Formula; Symmetry; Functional; Result
CdMgSSe; P3m1; PET-OMat-S (machine-learned potential); "cell volume 105.6 Å³; number of formula units Z 1"
CuVO3; Cmcm; DFT (r2SCAN); "cell volume 277.0 Å³; number of atoms in the cell 20"
Ca2SnPbO6; Fm-3m; DFT-PBE; "cell volume 572.7 Å³; number of formula units Z 4"
Sr2ThIr8PbGe2Si6; P4/mmm; DFT (r2SCAN); "cell volume 357.4 Å³; number of formula units Z 1"
Pb3Zn2S5; I4/mmm; HISS+SOC; cell volume (Z = 2) 459.4 Å³
VNbS4; Cmmm; PET-OMAD-S (machine-learned potential); cell volume (12 atoms) 216.8 Å³
CaMgZnAl; F-43m; OFR2; "cell volume 329.1 Å³; number of atoms in the cell 16"
NiAs-type SnCu; P63/mmc; DFT (r2SCAN); "cell volume (4 atoms) 74.40 Å³; volume per atom 18.60 Å³"
PbGa2O5; Cmcm; hybrid DFT (HSE06); "cell volume 397.1 Å³; number of atoms in the cell 32"
GaAl2(PO4)3; C2; DFT (r2SCAN); cell volume (Z = 2) 464.0 Å³
WCl4; P-1; r2SCAN+U+rVV10; cell volume (5 atoms) 123.7 Å³
ZrCu3NiGa; R3m; DFT-PBEsol; "cell volume (hexagonal axes) 238.2 Å³; number of formula units Z 3; volume per atom 13.23 Å³"